With r2SCAN+rVV10, we obtain for CsHf6O2N7 (C2/m) a cell volume V of 539.5 Å³ and a number of formula units Z of 2.
Calculations on ScAgSnS3 (Cmc21) with PBEsol yield a cell volume V of 514.3 Å³, a number of formula units Z of 4 and a volume per atom of 21.43 Å³.
Calculations on Mn3TiN4 (I4/mmm) with r²SCAN yield a cell volume V of 150.4 Å³ and a number of formula units Z of 2.
With rigid-ion Morse (force field), we obtain for zinc oxide (ZnO) (I4/m) a cell volume V of 221.5 Å³, a number of atoms in the cell of 16 and a volume per atom of 13.84 Å³.
Calculations on AlSc2In3N6 (P3m1) with HSE06 yield a cell volume V (12 atoms) of 137.0 Å³ and a volume per atom of 11.42 Å³.
Calculations on Cd3Sn (Pm-3m) with r²SCAN yield a cell volume V of 93.52 Å³ and a number of formula units Z of 1.
With r²SCAN, we obtain for BaCa3Pb2O8 (Pm) a cell volume V of 207.9 Å³ and a number of atoms in the cell of 14.
Calculations on Al2ZrO5 (Cmcm) with MACE-MPA-0 (machine-learned potential) yield a cell volume V (Z = 4) of 369.8 Å³ and a volume per atom of 11.56 Å³.